Task: estimate the r2SCAN meta-GGA result for Mg<sub>2</sub>CdZn<sub>3</sub>O<sub>6</sub> [R3].
Answer: unit-cell volume (hexagonal axes) 448.0 Å³ and number of formula units Z 3

Task: estimate the DFT (PBE) result for ScGa2BN4 [Pm].
Answer: unit-cell volume (8 atoms) 87.18 Å³

Task: estimate the r2SCAN+U result for NiTeO<sub>4</sub> [P2<sub>1</sub>2<sub>1</sub>2].
Answer: unit-cell volume 129.1 Å³, number of formula units Z 2 and volume per atom 10.76 Å³

Task: estimate the DFT-LDA result for ScPb<sub>2</sub>NbO<sub>6</sub> [Pmm2].
Answer: unit-cell volume (10 atoms) 132.0 Å³

Q: What does MACE-MPA-0 (machine-learned potential) give for Bi<sub>2</sub>OTe<sub>2</sub> [P4/nmm]?
A: The unit-cell volume (10 atoms) is 296.1 Å³ and the volume per atom is 29.61 Å³.

Q: What does DFT-LDA give for Sn7Ge [I-42m]?
A: The unit-cell volume is 402.0 Å³ and the number of formula units Z is 2.

Task: estimate the r2SCAN meta-GGA result for Ba<sub>4</sub>Fe<sub>4</sub>O<sub>9</sub>F<sub>2</sub> [P2].
Answer: unit-cell volume 272.5 Å³, number of atoms in the cell 19 and volume per atom 14.34 Å³

Task: estimate the PET-OMAD-S (machine-learned potential) result for Sc<sub>10</sub>Sb<sub>5</sub>As<sub>3</sub>Se<sub>2</sub> [Pm].
Answer: unit-cell volume (Z = 1) 442.8 Å³ and volume per atom 22.14 Å³

Task: estimate the DFT (PBEsol) result for MgLaAlO<sub>4</sub> [Aem2].
Answer: unit-cell volume 363.8 Å³ and number of atoms in the cell 28

Task: estimate the SOGGA result for W<sub>2</sub>Ru<sub>3</sub>Ir<sub>3</sub> [P-6m2].
Answer: unit-cell volume 111.6 Å³ and number of formula units Z 1

Task: estimate the vdW-DF2 result for AlN [F-43m].
Answer: unit-cell volume (8 atoms) 87.54 Å³ and volume per atom 10.94 Å³

Q: What does DFT (PBEsol) give for ZrSe2 [P42/nmc]?
A: The unit-cell volume (6 atoms) is 139.7 Å³.